{"compound": "Ti2Au", "space_group": "I4/mmm", "method": "r2SCAN", "conventional cell volume (6 atoms) [Å³]": 101.9}
{"compound": "WTaTe₄", "space_group": "Cmm2", "method": "r2SCAN+rVV10", "conventional cell volume [Å³]": 324.0, "number of formula units Z": 2, "volume per atom [Å³]": 27.00}